Simulation summary

compound  symmetry  theory  lowest q = 0 optical phonon frequency ν_opt (minus sign if imaginary) [cm^-1]
1T-TaS2  P-3m1  LDA  232.3